Calculated properties

Calculations on I10In6Pb (space group P-31c, no. 163) with r2SCAN+rVV10 yield a volume of the conventional unit cell (34 atoms) of 1271 Å³.

With r2SCAN meta-GGA, we obtain for Pt7Al3 (space group C2/m) a volume of the conventional unit cell (20 atoms) of 294.0 Å³.

With rev-vdW-DF2, we obtain for C2Cl4N3P (space group Cmcm, no. 63) a volume of the conventional unit cell of 768.1 Å³ and a number of formula units Z of 4.

With r2SCAN meta-GGA, we obtain for Ca4O5Sn (space group P21/m, no. 11) a volume of the conventional unit cell of 1174 Å³, a number of atoms in the cell of 80 and a volume per atom of 14.68 Å³.

Calculations on D022 TaPd3 (space group I4/mmm) with r2SCAN+rVV10 yield a volume of the conventional unit cell of 120.2 Å³ and a number of formula units Z of 2.

Calculations on AlIn3P2Sb2 (space group Amm2, no. 38) with PET-MAD-S 1.6 (machine-learned potential) yield a volume of the conventional unit cell of 915.2 Å³ and a number of formula units Z of 4.

With HSE06 hybrid DFT, we obtain for CaO a volume of the conventional unit cell (Z = 4) of 110.5 Å³.

With r2SCAN meta-GGA, we obtain for HfO4Ti (space group Pnc2, no. 30) a volume of the conventional unit cell (12 atoms) of 135.4 Å³ and a volume per atom of 11.28 Å³.

Calculations on Al2CuSc (space group Cmcm, no. 63) with r2SCAN meta-GGA yield a volume of the conventional unit cell of 260.3 Å³ and a number of formula units Z of 4.

Calculations on F6Li2MgV (space group R3, no. 146) with r2SCAN+U yield a volume of the conventional unit cell (hexagonal axes) of 311.1 Å³, a number of formula units Z of 3 and a volume per atom of 10.37 Å³.

Calculations on AlAs3Ga3P (space group P3m1, no. 156) with SevenNet-l3i5 (machine-learned potential) yield a volume of the conventional unit cell (8 atoms) of 183.1 Å³.

With DFT (PBEsol), we obtain for Cs2F5HMn (space group I4mm, no. 107) a volume of the conventional unit cell of 344.5 Å³, a number of formula units Z of 2 and a volume per atom of 19.14 Å³.